DFT results

## Mn₃Cd₃Se₄Te₂ (space group P3m1)
MACE-MPA-0 (machine-learned potential) results
remark: not the ground state
cell volume V: 364.5 Å³
number of formula units Z: 1

## Ga5N4P (space group Imm2)
PBEsol results
cell volume V: 256.4 Å³
number of formula units Z: 2
volume per atom: 12.82 Å³

## AlGaRb₂O₄ (space group I-4)
r2SCAN results
cell volume V: 254.7 Å³
number of atoms in the cell: 16

## Pt₆Mo₂W (space group C2/m)
PET-OMat-S (machine-learned potential) results
cell volume V (18 atoms): 277.1 Å³

## InPt₅P (space group P4/mmm)
PBEsol results
cell volume V: 108.7 Å³
number of atoms in the cell: 7

## Sr₈SiBi₂Te₃ (space group C2)
r²SCAN+rVV10 results
cell volume V (Z = 2): 982.8 Å³

## MnNb₅ (space group P4/mmm)
r²SCAN+rVV10 results
cell volume V: 99.67 Å³
number of formula units Z: 1

## AlIn₅P₆ (space group P-4m2)
PET-OMat-S (machine-learned potential) results
cell volume V: 304.6 Å³
number of formula units Z: 1

## ZnBe3Se4 (space group P-43m)
r2SCAN results
cell volume V: 148.3 Å³
number of atoms in the cell: 8
volume per atom: 18.54 Å³

## BiGa₂Rh₄Nb₄Sb (space group I-4)
r²SCAN+rVV10 results
cell volume V (Z = 2): 448.8 Å³
volume per atom: 18.70 Å³

## CaAuAs (space group Amm2)
HISS results
cell volume V (6 atoms): 136.9 Å³

## In₂CTe (space group R3m)
PBE results
cell volume V (hexagonal axes): 305.4 Å³
number of formula units Z: 3

## PtFe (space group C2/m)
CHGNet 0.3.0 (machine-learned potential) results
cell volume V: 109.4 Å³
number of atoms in the cell: 8

## CuBaP (space group P-6m2)
r2SCAN results
cell volume V (3 atoms): 69.63 Å³

## RuMo (space group R-3m)
PBEsol results
cell volume V (hexagonal axes): 86.19 Å³
number of formula units Z: 3

## Zn₃CdSe₄ (space group Pm)
vdW-DF2 results
cell volume V: 218.0 Å³
number of formula units Z: 1

## SnPbTe₂ (space group R-3m)
r²SCAN+rVV10 results
cell volume V (hexagonal axes, 12 atoms): 395.8 Å³
volume per atom: 32.98 Å³

## Nb₃Na₃Se₂S₄ (space group P-62m)
HSEsol results
cell volume V: 217.6 Å³
number of atoms in the cell: 12
volume per atom: 18.13 Å³

## Ti3Ru2Cu (space group P-3m1)
PBEsol results
cell volume V (Z = 1): 84.45 Å³
volume per atom: 14.08 Å³

## Ba₄NaSb₃O (space group I4/mcm)
PBE results
cell volume V: 1282 Å³
number of atoms in the cell: 36

## MoW₂TiS₈ (space group Pmm2)
PBE+D3(BJ) results
cell volume V: 210.0 Å³
number of formula units Z: 1
volume per atom: 17.50 Å³

## La24In7AlO48 (space group Cm)
r²SCANh results
cell volume V: 2605 Å³
number of atoms in the cell: 160

## C₄H₆N₂O (space group Fdd2)
r²SCAN+rVV10 results
cell volume V (208 atoms): 1832 Å³

## SnHgLi₂S₃Te (space group Cm)
SG4 results
cell volume V (Z = 2): 388.9 Å³